Calculated properties

hexagonal Zr3Cu2In3 (P-62m) was studied in r²SCAN, where its ħω_p (intraband, unscreened) equals 2.35 eV, its smallest eigenvalue of the unscreened plasma frequency tensor equals 2.16 eV, its lowest plasmon energy ħω_pl equals 14.20 eV, its solar-weighted absorptance of an optically thick sample equals 45 %, its light transmittance τv of a 10 nm layer equals 22 % and its bandwidth of hyperbolic dispersion equals 0.00 eV.
monoclinic Nb8W2Mo (C2/m) was studied in r²SCAN, where its ħω_p (intraband, unscreened) equals 6.28 eV, its smallest eigenvalue of the unscreened plasma frequency tensor equals 6.14 eV, its lowest plasmon energy ħω_pl equals 11.54 eV, its localized surface plasmon resonance quality factor −ε1/ε2 at 633 nm equals 0.16, its solar-weighted absorptance of an optically thick sample equals 32 % and its light transmittance τv of a 10 nm layer equals 18 %.
Within r²SCAN, tetragonal BaMgTl (P4/nmm) is found to have a ħω_p (intraband, unscreened) of 3.25 eV, a smallest eigenvalue of the unscreened plasma frequency tensor of 1.09 eV, a lowest plasmon energy ħω_pl of 9.36 eV, a solar-weighted absorptance of an optically thick sample of 48 %, a light transmittance τv of a 10 nm layer of 33 % and a bandwidth of hyperbolic dispersion of 0.15 eV.
Within r²SCAN, cubic HfMn4Ga (F-43m) is found to have a ħω_p (intraband, unscreened) of 2.02 eV, a lowest plasmon energy ħω_pl of 16.36 eV, a localized surface plasmon resonance quality factor −ε1/ε2 at 633 nm of 0.21, a solar-weighted absorptance of an optically thick sample of 38 %, a light transmittance τv of a 10 nm layer of 18 % and an average imaginary part of the interband relative permittivity (800–2500 nm) of 51.
Within r²SCAN, rhombohedral CsPd2Hg (R-3m) is found to have a ħω_p (intraband, unscreened) of 4.76 eV, a smallest eigenvalue of the unscreened plasma frequency tensor of 1.64 eV, a lowest plasmon energy ħω_pl of 5.37 eV, a localized surface plasmon resonance quality factor −ε1/ε2 at 633 nm of 0.10, a solar-weighted absorptance of an optically thick sample of 51 % and a light transmittance τv of a 10 nm layer of 52 %.
Within r²SCAN, tetragonal SrFeCoP2 (I-4m2) is found to have a ħω_p (intraband, unscreened) of 3.42 eV, a smallest eigenvalue of the unscreened plasma frequency tensor of 2.21 eV, a lowest plasmon energy ħω_pl of 16.74 eV, a solar-weighted absorptance of an optically thick sample of 51 %, a light transmittance τv of a 10 nm layer of 36 % and a bandwidth of hyperbolic dispersion of 0.00 eV.
Within r²SCAN, monoclinic CaGaAl (C2/m) is found to have a ħω_p (intraband, unscreened) of 3.32 eV, a smallest eigenvalue of the unscreened plasma frequency tensor of 2.69 eV, a lowest plasmon energy ħω_pl of 13.15 eV, a solar-weighted absorptance of an optically thick sample of 43 %, a light transmittance τv of a 10 nm layer of 15 % and a bandwidth of hyperbolic dispersion of 0.00 eV.
cubic Sr4Ni (Pm-3m) was studied in r²SCAN, where its ħω_p (intraband, unscreened) equals 3.01 eV, its lowest plasmon energy ħω_pl equals 5.35 eV, its localized surface plasmon resonance quality factor −ε1/ε2 at 633 nm equals 0.86, its solar-weighted absorptance of an optically thick sample equals 37 %, its light transmittance τv of a 10 nm layer equals 48 % and its average imaginary part of the interband relative permittivity (800–2500 nm) equals 27.
Within r²SCAN, monoclinic Pd8Ge2P (C2/m) is found to have a ħω_p (intraband, unscreened) of 4.44 eV, a smallest eigenvalue of the unscreened plasma frequency tensor of 3.45 eV, a localized surface plasmon resonance quality factor −ε1/ε2 at 633 nm of 0.04, a solar-weighted absorptance of an optically thick sample of 43 %, a light transmittance τv of a 10 nm layer of 24 % and a bandwidth of hyperbolic dispersion of 0.00 eV.
Within r²SCAN, hexagonal ScPtGe (P-62m) is found to have a ħω_p (intraband, unscreened) of 3.00 eV, a smallest eigenvalue of the unscreened plasma frequency tensor of 1.93 eV, a lowest plasmon energy ħω_pl of 16.17 eV, a solar-weighted absorptance of an optically thick sample of 49 %, a light transmittance τv of a 10 nm layer of 23 % and a bandwidth of hyperbolic dispersion of 0.09 eV.
monoclinic AgAu4Sn (C2/m) was studied in r²SCAN, where its ħω_p (intraband, unscreened) equals 7.02 eV, its smallest eigenvalue of the unscreened plasma frequency tensor equals 6.47 eV, its localized surface plasmon resonance quality factor −ε1/ε2 at 633 nm equals 1.2, its solar-weighted absorptance of an optically thick sample equals 23 %, its light transmittance τv of a 10 nm layer equals 27 % and its bandwidth of hyperbolic dispersion equals 0.00 eV.
tetragonal Nb2MoCr (P4/mmm) was studied in r²SCAN, where its ħω_p (intraband, unscreened) equals 5.83 eV, its smallest eigenvalue of the unscreened plasma frequency tensor equals 4.47 eV, its lowest plasmon energy ħω_pl equals 11.46 eV, its solar-weighted absorptance of an optically thick sample equals 35 %, its light transmittance τv of a 10 nm layer equals 14 % and its bandwidth of hyperbolic dispersion equals 0.00 eV.
orthorhombic Ca2Pt8Si (Amm2) was studied in r²SCAN, where its ħω_p (intraband, unscreened) equals 3.65 eV, its smallest eigenvalue of the unscreened plasma frequency tensor equals 3.03 eV, its localized surface plasmon resonance quality factor −ε1/ε2 at 633 nm equals 0.33, its solar-weighted absorptance of an optically thick sample equals 36 %, its light transmittance τv of a 10 nm layer equals 21 % and its bandwidth of hyperbolic dispersion equals 0.00 eV.
Within r²SCAN, tetragonal SrYRu2Si2 (P4mm) is found to have a ħω_p (intraband, unscreened) of 2.67 eV, a smallest eigenvalue of the unscreened plasma frequency tensor of 2.56 eV, a lowest plasmon energy ħω_pl of 1.79 eV, a transparency bandwidth above the plasmon resonance of 0.00 eV, a solar-weighted absorptance of an optically thick sample of 53 % and a light transmittance τv of a 10 nm layer of 35 %.
orthorhombic Ba2PtAuIn4 (Amm2) was studied in r²SCAN, where its ħω_p (intraband, unscreened) equals 3.84 eV, its smallest eigenvalue of the unscreened plasma frequency tensor equals 3.22 eV, its lowest plasmon energy ħω_pl equals 9.99 eV, its localized surface plasmon resonance quality factor −ε1/ε2 at 633 nm equals 0.06, its solar-weighted absorptance of an optically thick sample equals 43 % and its light transmittance τv of a 10 nm layer equals 27 %.
tetragonal Ni5CuZn4 (P4/mmm) was studied in r²SCAN, where its ħω_p (intraband, unscreened) equals 5.25 eV, its smallest eigenvalue of the unscreened plasma frequency tensor equals 4.59 eV, its lowest plasmon energy ħω_pl equals 13.87 eV, its localized surface plasmon resonance quality factor −ε1/ε2 at 633 nm equals 0.51, its solar-weighted absorptance of an optically thick sample equals 37 % and its light transmittance τv of a 10 nm layer equals 33 %.